DFT results

crystal & space group & theory & remark & result \\
\hline
Ag2CuVTe4 & P-42m & r2SCAN and r2SCAN+rVV10 & signs depend on the cell's orientation & Pockels coefficient (r41) 0.38 pm/V; Pockels coefficient (r63) -0.28 pm/V \\
MgIn2O4 & P4_122 & r2SCAN & signs depend on the cell's orientation & Pockels coefficient (r41) 0.02 pm/V \\
CaZn3O4 & Cm & r2SCAN & signs depend on the cell's orientation & Pockels coefficient (r13) -1.26 pm/V; Pockels coefficient (r51) -1.20 pm/V; Pockels coefficient (r33) 1.00 pm/V; Pockels coefficient (r23) -0.89 pm/V; Pockels coefficient (r62) 0.81 pm/V; Pockels coefficient (r21) 0.56 pm/V \\
BiIn3S4 & Cc & r2SCAN and r2SCAN+rVV10 & signs depend on the cell's orientation & Pockels coefficient (r33) -5.93 pm/V; Pockels coefficient (r11) -4.64 pm/V; Pockels coefficient (r21) 4.61 pm/V; Pockels coefficient (r13) -4.42 pm/V; Pockels coefficient (r62) 4.28 pm/V; Pockels coefficient (r23) -4.25 pm/V \\
Y4C3 & I-43d & r2SCAN & signs depend on the cell's orientation & Pockels coefficient (r41) -7.27 pm/V \\